amorphous Zn47Sn37Ga16 oxide was studied in r²SCAN+rVV10 (remark: a learned potential made the glass), where its density equals 6.07 g/cm^3.
In2UMoO8 (space group Cmmm, No. 65) was studied in r²SCAN+U, where its n-type DOS effective mass equals 20 m_0, its Nc at 300 K equals 2.3e+21 per cm³, its energy offset of the next same-spin conduction band equals 0.07 eV, its hole effective mass mp* equals 5.7 m_0, its hole DOS effective mass equals 4.7 m_0 and its effective density of states in the valence band at 300 K equals 2.6e+20 per cm³.
Within r²SCAN+U, CaNiO(AsO4) (space group P2_12_12_1, No. 19) is found to have a cell volume per atom of 11.8 Å^3/atom.
Within GGA-PBEsol, TaGe2 (space group P6_222, No. 180) is found to have a shear elastic modulus of 116 GPa and a Young's modulus of 283 GPa.
Within r²SCAN+U, NiMn5O4(BO3)2 (space group Pmc2_1, No. 26) is found to have a 3d orbital population per Ni atom (occupied states) of 8.2, a barycentre of the filled part of the Ni 3d band referenced to the valence band edge Ev of -3.88 eV, a 3d orbital population per Mn atom (occupied states) of 5.1, a barycentre of the filled part of the Mn 3d band referenced to the valence band edge Ev of -3.50 eV, a 2p orbital population per B atom (occupied states) of 1.0 and a barycentre of the filled part of the B 2p band referenced to the valence band edge Ev of -6.24 eV.
BeAg2Br4 (space group I-42m, No. 121) was studied in HSE06+BSE, where its exciton binding energy (lowest direct state) equals 0.497 eV, its optical gap (lowest bright exciton) equals 3.310 eV and its index of refraction at 589 nm (excitons included) equals 2.014.
Ti2Pt2InSb (space group I-42d, No. 122) was studied in r²SCAN, where its electron effective mass in the ab plane equals 0.89 m_0 and its electron effective mass along c equals 1.7 m_0.
LaAu2F8 (space group I422, No. 97) was studied in r²SCAN, where its net magnetization equals 0.064 T.
Within r²SCAN, CaMg2N2 (01-11) (space group P-3m1, No. 164) is found to have a surface energy of 1.04 J m⁻².
Within r²SCAN+U, Ba3CoSn2O9 (space group P-3m1) is found to have a dNN(Co–O) of 1.99 angstrom, a dNN(Sn–O) of 2.05 angstrom and a dNN(Ba–O) of 2.85 angstrom.
Within r²SCAN, AgCO3 (space group C2/c, No. 15) is found to have a hole effective mass at 12° from the normal to the bc plane of 0.66 m_0, an effective mass of holes in the b direction of 3.3 m_0 and a hole eff. mass (12° from c) of 9.8 m_0.
Within r²SCAN+rVV10, CuGa2AsTe2 (001) (space group I-4m2, No. 119) (a half-occupied layer of Cu termination above Te, from the bulk band edges) is found to have a VBM depth below vacuum of 4.48 eV.
CmHTe (space group P-6m2) was studied in r²SCAN shifted to the HSE06 gap, where its refractive index at 589 nm (E ⊥ c) equals 3.33 and its nc(589 nm) equals 3.49.
Within HSE06 + spin-orbit coupling, n-type carriers in Hf2Ni2AlSb (space group I-42d, No. 122) is found to have a S (300 K, doping 1e+18 cm⁻³) of -479 uV/K, a S (300 K, doping 1e+19 cm⁻³) of -291 uV/K, a S (300 K, doping 1e+20 cm⁻³) of -143 uV/K and a S (300 K, doping 1e+21 cm⁻³) of -36 uV/K.
ZnVP2O7 (space group P-1, No. 2) was studied in HSE, where its max. abs. magnetic moment per V atom (within atomic spheres) equals 2.21 Bohr magnetons.
Ga4Ge3O12 (space group C2/m, No. 12) was studied in HSE, where its calculated band gap equals 3.96 eV.
Sr2Ga2O5 (space group Pbca, No. 61) was studied in r²SCANh (remark: without LO-TO splitting), where its highest-frequency Γ mode without LO–TO splitting equals 769 cm-1.
Within r²SCAN+rVV10, ScNiBi(100) on a Mg3Sb2(10-11) substrate is found to have an ideal work of separation of 1.34 J m⁻², a smallest cross-interface atomic separation of 2.40 angstrom and an interface dipole potential step ΔV of 0.624 eV.
Within r²SCAN+rVV10, orthorhombic PdSe2 (at 300 kelvin) is found to have a median mean free path of heat-carrying phonons of 46 nm, a median phonon group velocity (heat-carrying modes) of 2.2 km/s and a median heat-carrier lifetime of 20 ps.
La4Rh6O19 (211) (space group I23, No. 197) was studied in r²SCAN, where its surface energy equals 1.30 J m⁻².
Ni5Ga3 (010) (space group Cmmm, No. 65) (a half-occupied layer of Ni termination above Ga) was studied in r²SCAN, where its change in distance of the outermost Ni atoms from the slab midplane on relaxation equals -0.29 angstrom.
Y2CuZn (space group P4/mmm, No. 123) was studied in r²SCAN, where its Vzz(Zn) equals -0.28 ×10²¹ V/m², its zinc electric field gradient (EFG) asymmetry parameter equals 0.00, its Zn NQCC (absolute value) equals 0.815 MHz and its highest nuclear quadrupole resonance frequency of zinc equals 0.244 MHz.
Ca6Ni2Sn (space group Immm, No. 71) was studied in r²SCAN, where its shortest Ni–Ni bond length equals 2.29 angstrom, its dNN(Ca–Ni) equals 2.90 angstrom and its dNN(Ca–Sn) equals 3.20 angstrom.
Within r²SCAN+U, FeV2O4 (space group I4_1/a, No. 88) is found to have an average Fe vibrational frequency ωav of 184 cm-1, an average V vibrational frequency ωav of 289 cm-1 and an average O vibrational frequency ωav of 447 cm-1.